First-principles data

Task: estimate the DFT (r2SCAN) result for Ba(AsF6)2 (P1).
Answer: refractive indices for light polarised (at θ = 42° from z and φ = −174° from x) 1.423, refractive indices for light polarised (at θ = 48° from z and φ = −6° from x) 1.429 and refractive indices for light polarised (at θ = 84° from z and φ = 89° from x) 1.436

Task: estimate the r2SCAN and r2SCAN+rVV10 result for Ba2LaInS5 (Cmc21).
Answer: refractive indices for light polarised (along a) 2.372, refractive indices for light polarised (along b) 2.327 and refractive indices for light polarised (along c) 2.297

Q: What does DFT (r2SCAN) give for Mg₃Sn(CO₃)₄ (R32, no. 155)?
A: The refractive indices for light polarised (across c) is 1.824 and the refractive indices for light polarised (along c) is 1.619.

Q: What does r2SCAN and r2SCAN+rVV10 give for HgIn₄P₄S (R3m, no. 160)?
A: The refractive indices for light polarised (across c) is 3.065 and the refractive indices for light polarised (along c) is 3.108.

Q: What does DFT (r2SCAN) give for AgZn₂GaTe₄ (I-42m, no. 121)?
A: The refractive indices for light polarised (across c) is 2.963 and the refractive indices for light polarised (along c) is 2.964.

Task: estimate the DFT (r2SCAN) result for In₂TeS₅ (P1, no. 1).
Answer: refractive indices for light polarised (at θ = 70° from z and φ = 43° from x) 2.205, refractive indices for light polarised (at θ = 74° from z and φ = 139° from x) 2.566 and refractive indices for light polarised (at θ = 26° from z and φ = −95° from x) 2.714